| compound | symmetry | theory | remark | result |
|---|---|---|---|---|
| orthorhombic NaIO3 | Pnma, No. 62 | r2SCAN | - | total magnetic moment per formula unit 0.00 μB |
| hexagonal LiPt2 | P63/mmc, No. 194 | r2SCAN | - | net magnetic moment per formula unit 0.2 μB |
| orthorhombic LaWN3 | Pna21, No. 33 | HSE06 | - | total magnetic moment 0.00 μB per formula unit |
| trigonal MnV5O6 | P-3m1, No. 164 | r2SCAN+U | - | magnetic moment per formula unit 2.00 μB |
| monoclinic Pd3Co7 | C2/m, No. 12 | HSE03 | another spin order may be lower | net moment 14.83 μB per formula unit |
| hexagonal Mn2AlC | P63/mmc, No. 194 | r2SCAN | - | magnetic moment per formula unit 0.00 μB |
| trigonal AlSi3Te6 | P312, No. 149 | r2SCAN+D4 | - | net magnetic moment 0.00 μB per formula unit |
| rhombohedral PtFeO2 | R-3m, No. 166 | HSE06 | other calculations of this phase find no net moment | total magnetic moment per formula unit 4.99 μB |
| hexagonal Nd3Ni13B2 | P6/mmm, No. 191 | LDA | 4f moments left out | total spin moment 0.80 μB/formula unit |
| tetragonal MoAu6Al | P4/mmm, No. 123 | r2SCAN | not the ground state | total magnetic moment 3.06 μB per formula unit |
| tetragonal Ba2Ge2Bi | P4/mbm, No. 127 | r2SCAN | - | net moment 0.00 μB per formula unit |
| InSBr | P21/m | r2SCAN | - | net moment per formula unit 0.00 μB |
| monoclinic Ba3SrGe2 | P21/m, No. 11 | PBEsol | - | magnetic moment 0.00 μB per formula unit |
| CoTcO5 | C2/c | r2SCAN+U | - | magnetic moment per formula unit 0.00 μB |
| trigonal Ba6Ti7Ta9O42 | P3, No. 143 | r2SCAN | - | total spin moment 0.00 μB per formula unit |
| CaSnO2(C2O4) | Cmmm | r2SCAN | - | total spin moment per formula unit 0.00 μB |
| 6H-perovskite Ba3CoSb2O9 | - | r2SCAN | other calculations of this phase find no net moment | magnetic moment 3.0 μB/formula unit |
| VO2(R) | - | PBEsol | - | magnetic moment per formula unit 0.99 μB |
| NdTeSe2O | P4/nmm | PBEsol+SOC | another spin order may be lower | net moment 2.88 μB/formula unit |
| tetragonal Li3CuH5 | P4/mbm, No. 127 | r2SCAN | - | total spin moment 0.00 μB per formula unit |
| orthorhombic C6H4Cl2N2Ni | Pnma, No. 62 | r2SCAN+rVV10 | - | total spin moment 0.00 μB/formula unit |
| trigonal VWMoSe6 | P3m1, No. 156 | HSE06 | another spin order may be lower | net magnetic moment 1.00 μB/formula unit |
| RbTlZn2F6 | Fm-3m | HSEsol | - | total magnetic moment 0.00 μB per formula unit |
| Rh3WO8 | Immm | r2SCAN | the magnetic order is undecided | net moment 0.00 μB per formula unit |
| C2/c FeSiO3 clinopyroxene | - | r2SCAN+U | - | net magnetic moment 0.00 μB per formula unit |
| tetragonal CaFeRuGe2 | I-4m2, No. 119 | r2SCAN | - | net magnetic moment per formula unit 2.53 μB |
| tetragonal LaPt2Si2 | I4/mmm, No. 139 | r2SCAN | - | magnetic moment 0.00 μB per formula unit |
| hexagonal Y7AmB16 | P6/mmm, No. 191 | r2SCAN | - | total magnetic moment 0.00 μB per formula unit |
| orthorhombic CrMnO3F2 | Cmcm, No. 63 | PBE+U | another spin order may be lower | magnetic moment 5.00 μB per formula unit |
| cubic CrMn2Ga | Fm-3m, No. 225 | BLYP | doubtful | magnetic moment per formula unit 3.77 μB |
| monoclinic GdIn7Se19S | P21, No. 4 | r2SCAN+rVV10 | the magnetic order is undecided | magnetic moment per formula unit 7.0 μB |
| rhombohedral Sc6IrO12 | R-3, No. 148 | r2SCAN | - | net moment per formula unit 0.00 μB |